{"formula": "hexagonal Mg3Y4", "sg": "P6/mmm", "xc": "r²SCAN", "Vzz(Mg) [×10²¹ V/m²]": 0.91, "Mg-site field-gradient asymmetry parameter": 0.51, "unsigned quadrupole coupling constant (QCC) of Mg [MHz]": 4.38, "highest ν_NQR(Mg) [MHz]": 1.26}
{"formula": "Ca2P2S6", "sg": "P21/c", "xc": "r²SCAN", "Fröhlich α (electrons)": 2.93, "conduction-band polaron binding energy [meV]": 94, "polaron mass for electrons [m_0]": 3.4, "mean polar LO phonon energy [meV]": 31}
{"formula": "tetragonal Ga6HfMg", "sg": "P4/mmm", "xc": "r²SCAN", "unsigned quadrupole coupling constant (QCC) of Hf [MHz]": 128, "highest ν_NQR(Hf) [MHz]": 27.5}
{"formula": "orthorhombic C5Ta3W2", "sg": "Immm", "xc": "HSE06", "electronic DOS in a window of about ±0.2 eV centered on the Fermi energy [states/eV per atom]": 0.304}
{"formula": "hexagonal Al3C4Zr2", "sg": "P63/mmc", "case": "neutral vacant C site (VC), C-rich", "xc": "r²SCAN", "E_form [eV]": 2.09}
{"formula": "ZnN6", "sg": "P21/c", "xc": "rev-vdW-DF2", "remark": "doubtful", "harmonic average of the effective mass of holes over crystal directions [m_0]": 3.957}
{"formula": "monoclinic CaO6V2", "sg": "C2/m", "case": "substitutional N impurity at the O site (N_O), site 4i at 0.25 0 0.4", "xc": "r2SCAN with HSE06 band edges", "remark": "further charges may be stable", "zero-phonon line for hole capture in charge state -1 [eV]": 2.28, "lattice relaxation energy for hole capture by the -1 charge state [eV]": 0.85, "mean phonon energy Eph for capture of a hole by the -1 charge state [meV]": 65, "lower bound on the electron–phonon coupling strength (Huang–Rhys S) for hole capture at defect charge -1": 13.2, "classical hole capture barrier (q = -1) [eV]": 0.60, "luminescence band maximum for radiative capture of a hole by the defect with charge -1 [eV]": 1.43}
{"formula": "tetragonal BaBiFMn", "sg": "P4/nmm", "xc": "r2SCAN+rVV10", "Vzz(F) [×10²¹ V/m²]": -0.22, "F-site field-gradient asymmetry parameter": 0.00}
{"formula": "orthorhombic BaIn4Ir", "sg": "Pmma", "case": "p-type conduction", "xc": "HSE06 + spin-orbit coupling", "S (600 K, doping 1e+18 cm⁻³) [μV K⁻¹]": 10, "S (600 K, doping 1e+19 cm⁻³) [μV K⁻¹]": 10, "S (600 K, doping 1e+20 cm⁻³) [μV K⁻¹]": 10, "S (600 K, doping 1e+21 cm⁻³) [μV K⁻¹]": 10}
{"formula": "rhombohedral HNaSeZn", "sg": "R-3m", "xc": "r²SCAN", "per-axis rms displacement of Na atoms from equilibrium at 298 K [Å]": 0.157, "per-axis rms displacement of Zn atoms from equilibrium at 298 K [Å]": 0.120, "per-axis rms displacement of H atoms from equilibrium at 298 K [Å]": 0.188, "per-axis rms displacement of Se atoms from equilibrium at 298 K [Å]": 0.114}
{"formula": "tetragonal Al5Ru3", "sg": "P4mm", "xc": "PBEsol", "bulk modulus K [GPa]": 135}
{"formula": "Ti4Al3", "sg": "P6/mmm", "case": "+4.5% shear strain between [1-100] and [0001]", "xc": "r²SCAN", "⟨dNN⟩ [Å]": 2.559, "minimum distance from Al to its nearest neighbors [Å]": 2.574, "longest Al bond length in the first coordination shell [Å]": 2.937}
{"formula": "rhombohedral ordered Hg0.2Zn0.8Te", "sg": "R3m", "case": "+1% uniaxial strain along [0001]", "xc": "PBEsol", "harmonic average of the effective mass of holes over crystal directions [m_0]": 0.142, "E(ε) − E(0) [meV per atom]": 0.631, "σ (uniaxial, tension positive) [GPa]": 0.733}
{"formula": "La6Zn5Sb", "sg": "Cmmm", "xc": "r²SCAN", "La 5d partial density of states at the Fermi level per eV per La atom": 1.24, "La 4f partial density of states at the Fermi level per eV per La atom": 0.11, "Zn 3d partial density of states at the Fermi level per eV per Zn atom": 0.014, "Sb 5s partial density of states at the Fermi level per eV per Sb atom": 0.021, "Sb 5p partial density of states at the Fermi level per eV per Sb atom": 0.18}
{"formula": "tetragonal CaLi2S4Sn", "sg": "I-42m", "xc": "r2SCAN shifted to the HSE06 gap", "threshold energy for direct absorption of 1 per micrometer [eV]": 4.05, "calculated excess of the optical onset over the energy gap [eV]": 0.54, "threshold energy for direct absorption of 10 per micrometer [eV]": 4.19, "linear absorption coefficient (direct transitions, 589 nm) [per μm]": 0.00, "ideal solar conversion efficiency of a 0.5 micron thick PV cell without phonon-assisted absorption [%]": 0.0}
{"formula": "monoclinic Ag2F8GeSr", "sg": "P2/m", "xc": "r²SCAN", "elastic shear modulus [GPa]": 15.6, "modulus of elasticity [GPa]": 42.1, "ν": 0.35, "theoretical density [g cm⁻³]": 4.99, "hydrostatic bulk modulus [GPa]": 39.0, "Ranganathan–Ostoja-Starzewski anisotropy index": 1.8}